Simulation summary

compound  symmetry  functional  computed band gap with spin-orbit coupling [eV]
Y$_4$C$_2$BiS  P$\bar{6}$m2  r2SCAN  0.00
ScFe$_4$Sn$_6$  I$\bar{4}$2m  r2SCAN  0.00
ordered LaTe$_{0.25}$Se$_{0.25}$S$_{0.5}$  P2/m  HSE06  0.00
Pt$_2$AgAu  P4mm  r2SCAN  0.00